Simulation summary

At the r2SCAN + SOC level, Cu2Al2TeSe3 [C2] shows an intrinsic S at T = 900 K (DOS scattering model) of -741 μV/K.
According to r2SCAN, V2H [I4_1/amd] has a magnitude of e²qQ/h at the H site of 0.084 MHz and a highest zero-field quadrupole resonance frequency of the H nuclei of 0.063 MHz.
At the r2SCAN+rVV10 level, CsMg4P3 [P4/mmm] shows an n-type DOS effective mass of 0.39 m0, an effective DOS Nc (T = 300 K) of 6.1e+18 cm^-3, an energy separation between the two lowest conduction bands of 0.66 eV, a mh* of 1.4 m0, a m*_DOS,h of 3.4 m0 and an effective valence band density of states (300 K) of 1.5e+20 cm^-3.
According to r2SCAN+U+rVV10, LiTlMnI4 [I-4] has a largest sphere-integrated spin magnetic moment of 4.56 Bohr magnetons.
According to HSE06, Sr2YIrO6 [P2_1/c] has a CBM effective mass of 1.00 m0.
According to PBEsol, HgZn4SeTe4 [Cm] ((001) in-plane biaxial strain of +0.75%) has a theoretical Eg of 0.45 eV.
At the PET-OMAD-S (machine-learned potential) level, Ga4BNP4 [R3m] shows a G_Hill of 57.05 GPa, an E_Hill of 144.2 GPa, a single-crystal elastic constant C11 of 175.7 GPa, a single-crystal elastic constant C12 of 63.36 GPa, a single-crystal elastic constant C13 of 52.93 GPa and a single-crystal elastic constant C33 of 231.8 GPa.
At the r2SCAN level, NiMn2Se4 [Fd-3m] shows a shortest Ni–Se bond length of 2.33 Å and a shortest Mn–Se bond length of 2.55 Å.
At the r2SCAN level, BaPdAuSn2 [P4/nmm] shows a formation energy of -0.70 eV atom⁻¹.
At the HSE06 level, Ba2ZnSe3 [Pnma] shows a theoretical direct band gap of 2.65 eV and a theoretical band-gap energy (incl. SOC) of 2.51 eV.
At the r2SCAN level, Sr2RhIrO8 [P-1] shows an elastic stiffness C11 of 74.6 GPa, an elastic stiffness C12 of 48.4 GPa, an elastic stiffness C13 of 49.3 GPa, an elastic stiffness C22 of 211 GPa, an elastic stiffness C23 of 50.9 GPa and an elastic stiffness C33 of 127 GPa.
According to r2SCAN with independent particles and r2SCAN's gap, where absorption reaches 1 per μm, chalcopyrite-type ZnSiP2 (r2SCAN-optimized structure) has a theoretical optical gap E_opt of 2.50 eV. In experiments on it, the band gap is 2.07 eV (chalcopyrite, 298 K, pseudodirect, possibly indirect).
According to r2SCAN, BaC2 [C2/c] has a Debye temperature from elastic constants of 171.8 K.
At the HSE06 + SOC level, n-type conduction in Sb(SeO3)F [P2_1/m] shows a maximum PF/τ at room temperature of 23 ×10¹⁰ W/(m K² s), a maximum PF/τ at 600 K of 45 ×10¹⁰ W/(m K² s) and a maximum PF/τ at 900 K of 58 ×10¹⁰ W/(m K² s).
At the HSE06 + SOC level, holes in Ba2ZnBiAs [P21/m] shows an absolute Seebeck coefficient S(T = 600 K) at doping level N = 1e+18 cm⁻³ of 407 μV/K, an absolute Seebeck coefficient S(T = 600 K) at doping level N = 1e+19 cm⁻³ of 233 μV/K and an absolute Seebeck coefficient S(T = 600 K) at doping level N = 1e+20 cm⁻³ of 97 μV/K.
At the HSE06 level, Ti4CoHg3 [P4/mmm] shows a cell volume per atom of 17.4 A^3/atom.